{"formula": "TaSbO4", "sg": "Pc, No. 7", "xc": "r2SCAN", "conduction-band effective mass [m_e]": 1.30}
{"formula": "Pd3Pt2Zn3", "sg": "Immm, No. 71", "xc": "r2SCAN", "absorption cross section per unit volume of a small sphere in water from 400 to 700 nm [μm²/μm³]": 18, "absorption cross section per unit volume of a small sphere in water from 700 to 1350 nm [μm²/μm³]": 5.2}
{"formula": "La2IrSi3", "sg": "Fmmm", "xc": "r2SCAN", "remark": "metallic, and in good metals electrons carry most of the heat", "Pugh's ratio B/G": 1.71, "longitudinal speed of sound [km s⁻¹]": 5.10, "transverse wave speed c_T [km s⁻¹]": 2.93, "Debye sound velocity v_D [km s⁻¹]": 3.25, "Debye temperature θ_D [K]": 346, "minimal lattice thermal conductivity (k_min) [W/m·K]": 0.78}
{"formula": "WPt4Ni3", "sg": "I4/mmm, No. 139", "xc": "PET-OMat-S (machine-learned potential)", "volume per atom [A^3/atom]": 13.9}